Simulation summary

Y5Pd2Bi (space group #140); DFT (PBEsol); volume of the unit cell 810.5 Å³; number of formula units Z 4